According to r2SCAN meta-GGA, Cu2PtO5 in C2/c has a net magnetic moment of 0.0 μB per atom.
At the DD-PBE0 level, triclinic KB₃S₅ in P1, triclinic (+2.4% uniaxial strain along [010], other dimensions held) shows a calculated band gap of 4.5 eV.
At the r2SCAN meta-GGA level, orthorhombic In₄PtNiSr₂ in Amm2, orthorhombic shows a bulk modulus of 55 GPa.
At the r2SCAN meta-GGA level, rhombohedral RhMgF₆ in R3̄, rhombohedral shows a vibrational free energy (50 K) of 57 meV/atom, a vibrational free energy (100 K) of 56 meV/atom, a vibrational free energy (200 K) of 45 meV/atom, a vibrational free energy (298 K) of 27 meV/atom, a vibrational free energy (600 K) of -68 meV/atom and a vibrational free energy (1000 K) of -250 meV/atom.
At the M06-HF level, hexagonal GaInO₃ (+0.75% shear strain between [1-100] and [0001]) shows a calculated band gap of 11.4 eV. Measurements on unstrained GaInO3 (β-Ga2O3 type, C2/m) find a band gap of 3.3 eV (approximate).
According to HSE06 hybrid DFT, hexagonal SnNi in P6₃/mmc, hexagonal (-1.5% uniaxial strain along [0001]) has a lowest optical phonon at the zone centre (negative if imaginary) of 136.9 cm⁻¹.
According to GGA-PBEsol, Ni2Al3 in I4/mmm (+2.4% uniaxial strain along [100]) has a density of states within about 0.2 eV of the Fermi level of 0.266 states/eV per atom, an energy relative to the unstrained cell of 1.470 meV/atom and a uniaxial stress, positive in tension of 1.629 GPa.
At the r2SCAN+U level, monoclinic VB₂O₄ in C2/c, monoclinic shows an energy above hull of 0.0 meV/atom and a density of 4.04 g/cm³.
According to r2SCAN meta-GGA, cubic Pd₃Ba₄ in I4̄3d, cubic has a states at the Fermi level of 0.41 per eV per atom.
At the HSE06 hybrid DFT level, a N–Si defect pair (N_{O}–Si_{Zn}) in ZnO shows a binding energy (positive if they attract) (Fermi level at mid-gap) of 1.58 eV, a binding energy (positive if they attract) (Fermi level at the conduction band's bottom) of 1.70 eV and a binding energy (positive if they attract) (between neutral defects) of 2.84 eV.
According to r2SCAN+rVV10 with HSE06 band edges, N on Se's site in AgCuGa2Te2Se2 in C2 (in the growth that favours it most) has a formation energy with Fermi level in mid gap of 2.00 eV.
According to r2SCAN+rVV10, a (0 1 1) slab of monoclinic MgCa₂TeO₆ in P2₁/c, monoclinic (remark: perhaps lowered by a distortion) has a surface energy of 2.4 J/m².